DFT results

Q: What does hybrid DFT (HSE06) give for delafossite YCuO2 (R-3m, rhombohedral)?
A: The unit cell volume (hexagonal axes, Z = 3) is 183.9 Å³ and the volume per atom is 15.32 Å³.

Q: What does rev-vdW-DF2 give for TiSnS4 (C2/m)?
A: The unit cell volume (12 atoms) is 253.0 Å³.

Task: estimate the hybrid DFT (HSE06) result for K2BaTa2O7 (I4/mmm, tetragonal).
Answer: unit cell volume (24 atoms) 353.7 Å³

Q: What does DFT (PBEsol) give for Sr2Cu2ZnO2S2 (I4/mmm, tetragonal)?
A: The unit cell volume (18 atoms) is 274.4 Å³.

Task: estimate the DFT (r2SCAN) result for Ruddlesden–Popper bilayer strontium ruthenate (Ccce, orthorhombic).
Answer: unit cell volume 629.8 Å³, number of formula units Z 4 and volume per atom 13.12 Å³

Q: What does r²SCAN+D4 give for cadmium hydroxide (Pna21, orthorhombic)?
A: The unit cell volume is 199.0 Å³ and the number of atoms in the cell is 20.

Q: What does DFT (r2SCAN) give for KLiO2 (P21/m, monoclinic)?
A: The unit cell volume is 107.0 Å³, the number of formula units Z is 2 and the volume per atom is 13.38 Å³.

Task: estimate the r²SCAN+rVV10 result for fresnoite-type K2V3O8.
Answer: unit cell volume (Z = 2) 401.4 Å³